DFT results

We ran r2SCAN+rVV10 on Tl2AgTaS4 (P21/c, monoclinic) and found that its electron occupation of the 3p subshell per sulfur atom is 4.6 and its S 3p-band center vs. VBM (occupied states) is -2.31 eV. We ran HSE06 on BaScAl (I4/mmm) and found that its isotropic shear modulus μ (Hill approximation) is 21.87 GPa, its Hill Young's modulus EH is 53.13 GPa, its C11 is 77.41 GPa, its C12 is 5.91 GPa, its C13 is 15.46 GPa and its C33 is 52.53 GPa. When Ge6H22N2O6P2 (P21/c, monoclinic) is calculated with TASK, the electron effective mass is 1.09 m_e. We ran r2SCAN on Ni2CuAuZn4 (R-3m, rhombohedral) and found that its reflectivity at 450 nm is 51 %, its reflectivity at 550 nm is 43 %, its reflectivity at 633 nm is 57 % and its reflectivity at 650 nm is 62 %. We ran r2SCAN + SOC on C12H8N4O (Fdd2, orthorhombic) and found that its spin-splitting energy ΔE (VB) is 0.00 meV and its spin-splitting energy ΔE (CB) is 0.00 meV. We ran r2SCAN+U shifted to the HSE06 gap on SrNi2O4 (P21/m, monoclinic) and found that its refractive index along the b axis at 589 nm is 2.29, its n(589 nm) at 18° from c is 2.65 and its index of refraction at 18° to the a-axis for a wavelength of 589 nm is 2.69. When Fe2Co3Al (Cmmm) is calculated with r2SCAN, the partial DOS of Fe 3d states at EF per eV and Fe atom is 0.072, the partial DOS of Co 3d states at EF per eV and Co atom is 0.11 and the partial DOS of Al 3p states at EF per eV and Al atom is 0.21. We ran r2SCAN on KBeInF6 (P21/m, monoclinic) and found that its electron mass parallel to the b-axis is 0.58 m_e, its me* at 5° from the ab-plane normal is 0.83 m_e and its conduction-band effective mass at 5° from the a axis is 0.92 m_e. When Sc3MgNi (P21/m) is calculated with r2SCAN, the ρ × λ (worst axis) is 53.2 ×10⁻¹⁶ Ω m². When KAu (P-6m2) is calculated with mBJ, the theoretical electronic band gap is 2.04 eV. We ran r2SCAN on Ca5Ag2Ga (I4/mcm, tetragonal) and found that its ρ × λ (worst axis) is 29.0 ×10⁻¹⁶ Ω m². When Ta2RuSi2 (P4/mbm, tetragonal) is calculated with HSE06, the theoretical electronic band gap is 0.00 eV. When hexagonal Mn3Ge (P63/mmc, hexagonal) (+0.8% biaxial strain in the (0001) plane) is calculated with LDA+SOC, the magnetization M is 1.53 μB per atom. Measurements on unstrained Mn3Ge (D0_22, I4/mmm) find a saturation moment per atom of 0.23 μB (298 K, composition Mn3.4Ge). When Ba2AuGa (P21/m, monoclinic) is calculated with r2SCAN, the N(EF) is 0.46 per eV per atom. When PrAu2In (Fm-3m, cubic) is calculated with r2SCAN, the real part of the dielectric constant at a wavelength of 633 nm is -15 and the imaginary part of the dielectric constant at a wavelength of 633 nm is 10. When Sc3Zr2Ag (P4/mmm, tetragonal) is calculated with r2SCAN, the B0 is 74 GPa. We ran r2SCAN with HSE06's shift on Sb–Te–Se glass (48 at.% Sb, 35 at.% Te and 17 at.% Se) (remark: a learned potential made the glass) and found that its n at 1550 nm is 4.990. When Ga2Te3 (I41md) is calculated with HSE06 + SOC, the intrinsic a-axis conductivity normalised by the relaxation time τ at 900 K is 0.0013 ×10¹⁸ per Ω m s and the σcc/τ at zero doping and T = 900 K is 0.00079 ×10¹⁸ per Ω m s. When cobalt triantimonide (Im-3, cubic) is calculated with r2SCAN shifted to the HSE06 gap, the 589 nm absorption coefficient due to k-conserving transitions is 57 per μm and the η_max of an ideal 0.5 μm thick solar cell (direct transitions only) is 19.9 %. We ran r2SCAN with HSE06 band edges on a Nd atom occupying a Zr lattice site in HfZr3O8 (I-42m, tetragonal) (site 2b at 0 0 0.5) (remark: 4f levels left out) and found that its (1+/1-) defect level above the top of the valence band is 0.98 eV and its (1+/1-) defect level below the bottom of the conduction band is 4.85 eV. When Ba2SnTe2S2 (P21/m, monoclinic) (at 300 K) is calculated with r2SCAN+rVV10, the median mean free path Λ of thermal energy carriers is 14 nm, the κ-weighted median phonon speed is 1.6 km/s and the κ-weighted median phonon relaxation time is 7.8 ps. When holes in MgAs2 (I4122) is calculated with r2SCAN + SOC, the peak τ-scaled power factor σS²/τ at 300 K is 4.9 ×10¹⁰ W/(m K² s), the peak τ-scaled power factor σS²/τ at 600 K is 18 ×10¹⁰ W/(m K² s) and the peak τ-scaled power factor σS²/τ at 900 K is 32 ×10¹⁰ W/(m K² s). When Rb substituting for Cs (10-fold site) in CsPH (P1) (1 in 12) is calculated with HSE06, the ΔE_sub is 0.12 eV. We ran r2SCAN with HSE06 band edges on O vacancy in AgPtO2 (P2/m) (site 2m at 0.27 0 0.37) and found that its ZPL for capture of a valence-band hole (initial charge state -1) is 1.02 eV, its lattice relaxation energy for hole capture by the -1 charge state is 0.25 eV, its average vibrational quantum for hole capture by a center of charge -1 is 34 meV, its lower-bound Huang-Rhys factor for capture of a hole by the defect with charge -1 is 7.3, its classical energy barrier for hole capture by multiphonon emission at charge -1 is 0.60 eV and its PL peak position for radiative hole capture by the -1 charge state is 0.77 eV.